Crystal & Space group & Functional & Result \\
\hline
Ti$_3$Se$_4$Te$_2$ & P3m1, No. 156 & optB88-vdW & unit-cell volume (9 atoms) 216.1 Å³ \\
Al$_7$NP$_3$As$_3$ & R3m, No. 160 & GFN1-xTB (tight binding) & unit-cell volume (hexagonal axes) 849.0 Å³; number of atoms in the cell 42 \\
W2AgCuAl8 & P312 & MACE-MPA-0 (machine-learned potential) & unit-cell volume 181.9 Å³; number of atoms in the cell 12 \\
Pd2InTe & P21/c & r2SCAN & unit-cell volume (16 atoms) 335.7 Å³ \\
zinc diarsenide & P2$_1$/c, No. 14 & r2SCAN & unit-cell volume 558.0 Å³; number of formula units Z 8 \\